Calculated properties

## WMoRh2 intermetallic (#25)
DFT-r2SCAN results
remark: metallic, and in good metals electrons carry most of the heat
κ_e (Wiedemann–Franz, 300 K): 56 W/m·K
Pugh ratio (K/G): 2.05
longitudinal speed of sound: 5.98 km/s
speed of sound (transverse waves): 3.25 km/s
v_m: 3.62 km/s
θ_D: 442 K
minimal lattice thermal conductivity (k_min): 1.2 W/m·K

## silver palladium chromium sulfide Ag2PdCr2S6 (#12)
r²SCAN shifted to the HSE06 gap results
refractive index along the c axis at 589 nm: 3.43
b-axis refractive index at 589 nm: 3.77
refractive index along a* (λ = 589 nm): 3.97

## C12H8MnN2Se3Sn (P-1)
r²SCAN+rVV10 results
VB1–VB2 splitting in the spin channel of the VBM: 0.56 eV

## Tl2Te3 (Cc)
optB88-vdW results
lattice parameter a: 12.066 Å
cell parameter along the b axis: 6.815 Å
lattice parameter c: 10.396 Å
angle β between lattice vectors a and c: 122.50 deg

## Ge7C (#215), under biaxial strain of +1.6% in the (111) plane, other dimensions fixed
GFN1-xTB (tight binding) results
DOS within ~0.2 eV of E_F: 0.096 states/eV per atom
E(ε) − E(0): 6.408 meV per atom
average in-plane normal stress (+ tensile, − compressive): 2.895 GPa

## Ca2MgO3 (P-3m1), Mg vacancy
r²SCAN with HSE06 band edges results
(-1/-2) double acceptor level above the valence band: 1.64 eV
(-1/-2) double acceptor level below the conduction band: 4.09 eV

## VCo3Ni3 intermetallic (#176)
DFT-PBEsol results
DOS within ~0.4 eV of E_F: 1.010 states/eV per atom
spin polarization ratio near the Fermi energy: -32.39 %
shear modulus (VRH average): 110.5 GPa
Hill-averaged Young's modulus: 287.0 GPa
elastic tensor component C11: 391.3 GPa
elastic tensor component C12: 178.3 GPa

## MoIr3Ni2 intermetallic (#12)
DFT-PBEsol results
DOS within ~0.2 eV of E_F: 0.939 states/eV per atom
shear modulus (VRH average): 159.4 GPa
Hill-averaged Young's modulus: 409.4 GPa
Hill-averaged Poisson ratio: 0.284
v_L (polycrystal): 5.643 km/s
transverse wave speed c_T in a polycrystalline solid: 3.098 km/s